First-principles data

formula & space group & case & theory & result \\
\hline
Er$_{2}$O$_{2}$(CN$_{2}$) & #164 & hole-type charge carriers & r²SCAN+SOC & Seebeck coefficient S at T = 300 K and doping concentration 1e+18 cm⁻³ 722 uV/K; Seebeck coefficient S at T = 300 K and doping concentration 1e+19 cm⁻³ 524 uV/K; Seebeck coefficient S at T = 300 K and doping concentration 1e+20 cm⁻³ 326 uV/K; Seebeck coefficient S at T = 300 K and doping concentration 1e+21 cm⁻³ 136 uV/K \\
KNaTe & Pnma & electrons & HSE06+SOC & Seebeck coefficient S at T = 300 K and doping concentration 1e+18 cm⁻³ -305 uV/K; Seebeck coefficient S at T = 300 K and doping concentration 1e+19 cm⁻³ -129 uV/K; Seebeck coefficient S at T = 300 K and doping concentration 1e+20 cm⁻³ -34 uV/K \\